r²SCAN run on HfZr₂IrCu₂Al₃ [Amm2, no. 38] finished: unscreened Drude plasma energy = 2.99 eV, minimum principal-axis bare plasma energy ħω_p,min = 2.51 eV, lowest plasmon energy = 16.46 eV, solar absorptance α_s (opaque) = 46 %, daylight transmittance of a 10 nm film = 26 %, energy width ΔE of the hyperbolic window = 0.00 eV
r2SCAN+rVV10 run on C₁₅H₁₈O₂S [P2₁, no. 4] finished: ΔE_hull = 187 meV/atom, cohesive energy E_c = 4.74 eV/atom, ρ = 1.30 g/cm^3
r²SCAN run on VW₆Mo [P4/mmm, no. 123] finished: average net Bader charge per V atom = 0.89 e, average net Bader charge per W atom = -0.17 e, average net Bader charge per Mo atom = 0.16 e
HSE06 run on La₂HfSn₂ [Immm, no. 71] finished: DOS near E_F (about ±0.2 eV) = 0.519 states/eV per atom, Voigt–Reuss–Hill shear modulus = 42.55 GPa, Young's modulus E in the Hill approximation = 105.6 GPa, ν_VRH = 0.241, polycrystalline longitudinal sound velocity = 4.038 km s⁻¹, transverse sound velocity v_t of the polycrystalline aggregate = 2.358 km s⁻¹
r2SCAN+rVV10 run on AuAsO₂ [C2, no. 5] finished: electric field gradient (EFG) V_zz at arsenic nuclei = -24.9 ×10²¹ V/m², quadrupole asymmetry parameter for arsenic = 0.38, magnitude of the As quadrupole coupling constant = 187 MHz, frequency of the uppermost As NQR line = 95.7 MHz
r²SCAN run on Y₂AuGa [P2₁/m, no. 11] finished: bulk modulus B = 80 GPa
HSE06 + spin-orbit coupling run on MgS0.0625Se0.9375/InP on InP(110) finished: E_v(first layer) - E_v(second layer) = -1.414 eV, calculated band gap E_g of the first layer = 3.556 eV, calculated band gap E_g of the second layer = 1.384 eV
r2SCAN-L run on Cu₂HgSnS₄ [I4̄2m, no. 121] finished: average volume per atom = 21.6 Å^3/atom
PBEsol run on NaAlBiH [P63mc] (remark: doubtful) finished: ε_s = 16.7
r²SCAN run on Pd2Au13 [P-1] finished: DOS at the Fermi level (SOC included) = 0.30 per eV per atom
r2SCAN+rVV10 run on Cu2InGaTe2Se2 [C2] finished: calculated min. direct gap = 0.35 eV, calculated E_g (with SOC) = 0.24 eV
r²SCAN run on Au₃Sn [I4/mmm, no. 139] finished: DOS at the Fermi level (SOC included) = 0.25 per eV per atom